Computed values

At the r²SCAN level, Y3GaInN5 (Imm2, orthorhombic) shows a ΔE_f of -1.09 eV per atom.

According to r²SCAN+rVV10, P63/mmc Ti3AlC2(0001) on P63mc GaN(10-10) (remark: this method failed a lab check: work of separation) has a work of separation of 3.93 J m-2.

At the r²SCAN level, RbSF5 (Pnma, orthorhombic) shows a calculated band-gap energy of 5.38 eV.

According to r²SCAN+rVV10, amorphous Hf89Al11 oxynitride with 5% N (remark: a learned potential made the glass; this method failed its lab check; its conductivities tend to be low) has an Allen-Feldman thermal conductivity at 100 K of 0.403 W/mK, an Allen-Feldman thermal conductivity at 150 K of 0.561 W/mK, an Allen-Feldman thermal conductivity at 200 K of 0.684 W/mK, an Allen-Feldman thermal conductivity at 250 K of 0.776 W/mK, an Allen-Feldman thermal conductivity at 400 K of 0.926 W/mK and an Allen-Feldman thermal conductivity at 500 K of 0.974 W/mK.

According to HSE12, SrHfSb2O8 (P-3, trigonal) (with the lattice vectors of SrHfP2O8) has an onset of the high-absorption region (α ≥ 10/μm) of 5.393 eV, an optical reflectance for 589 nm light of 10.47 %, a RI at 589 nm of 1.957, an extinction coefficient κ (λ = 589 nm) of 0.000, a RI at 193 nm of 2.372 and an extinction coefficient κ (λ = 193 nm) of 0.583.

At the OFR2 level, Mg2Cd5Te7 (Imm2, orthorhombic) shows a CBM effective mass of 0.12 m_e.

According to r²SCAN, Ti5O7 (010) (C2/m, monoclinic) has a surface energy per unit area of 1.08 J m-2.

At the r²SCAN level, ordered In0.2Ga0.8N (I-4m2, tetragonal) shows a lowest optical phonon frequency at Γ (imaginary shown as negative) of 98.76 cm-1.

According to r²SCAN, L12 CuAu3 has a phonon energy at 50% accumulation of the 77 K electrical resistivity of 8.9 meV.

At the HSE level, Cu substituting for Ga in gallium monoarsenide shows a (0/-1) thermodynamic transition level above the valence band edge of 0.18 eV, a (0/-1) thermodynamic transition level below the conduction band edge of 1.17 eV, a (-1/-2) thermodynamic transition level above the valence band edge of 0.49 eV and a (-1/-2) thermodynamic transition level below the conduction band edge of 0.86 eV. When GaAs (F-43m) is measured, the defect level above the valence band is 0.44 eV (for Cu, acceptor, deep), the defect level above the valence band is 0.14 eV (for Cu, acceptor, one of five levels), the defect level above the valence band is 0.156 eV (for Cu, acceptor, Cu on Ga site, charge transition -/2- tentatively assigned) and the defect level above the valence band is 0.45 eV (for Cu, second acceptor level, Ga site).

At the r²SCAN level, Li5ScCl8 (Cmmm, orthorhombic) shows a calculated density of 2.19 g/cm^3, an energy above the convex hull of competing phases of 3 meV atom⁻¹ and an E_coh of 3.77 eV per atom.

According to SevenNet-0+D3(BJ) (machine-learned potential), Ba2AlTaO6 (Fm-3m) has a ΔE_f of -3.13 eV per atom.

At the r²SCAN+rVV10 with HSE06 band edges level, 1L TiS3 in contact with Nb(100) (remark: the sheet didn't stay whole; this method failed a lab check: a barrier's change between two contacts, against spectra) shows a barrier height Φ_Bn of -0.0594 eV and a barrier height Φ_Bp of 1.17 eV.

At the r²SCAN+rVV10 level, PbSrPBr (R3m) (+1% uniaxial strain along [1-100]) shows a mean atomic volume of 31.0 Å³/atom.

According to r²SCAN+U, AlVO3 (P1) has an energy above hull (E_hull) of 92 meV atom⁻¹ and a calculated density of 4.07 g/cm^3.

According to r²SCAN, Ti3SnO8 (P2) has a per-atom electron population of the occupied O(2p) states of 4.9 and an O 2p-band center vs. VBM (occupied states) of -2.30 eV.

At the r²SCAN level, Co2NiGe (I4/mmm, tetragonal) shows a per-atom electron population of the occupied Ge(4p) states of 3.2 and a Ge 4p-band center vs. E_F (occupied states) of -4.90 eV.

At the HSE level, C16H11Cl2NOS (P-1, triclinic) shows a calculated band-gap energy of 3.68 eV.

According to phonons alone in r²SCAN, at 300 K, Ti4B4CN (R-3m, rhombohedral) has an electron MFP at 300 K from r²SCAN of 9.2 nm.

At the r²SCAN level, Re substituting for Ga in gallium monophosphide (substitution level 1/16) shows a substitutional energy of 2.41 eV.

According to r²SCAN+rVV10, CaYAgTe2S (Cmcm, orthorhombic) has a ΔE_f of -1.48 eV per atom.

At the r²SCAN+rVV10 level, BaGaAs (C2/m, monoclinic) shows a reflectivity (450 nm) of 42 %, a reflectivity (550 nm) of 37 %, a reflectivity (633 nm) of 34 % and a reflectivity (650 nm) of 34 %.

At the r²SCAN level, ScHfGe (P4/nmm, tetragonal) shows a g(E_F) of 0.55 per eV per atom.

According to r²SCAN, Ti2PtCu (P4/mmm, tetragonal) has a log-log slope of magnetic moment versus volume of 0.73 and an incompressibility K of 162 GPa.